Computed values

Within DFT (r2SCAN), the (010) surface of Mo₂Nb₂W in Cmcm (remark: on (010), with the saddle 0.37 eV below the gas) is found to have a DFT-r2SCAN reaction barrier for H₂O dissociation starting from the free molecule and clean surface of 0.00 eV.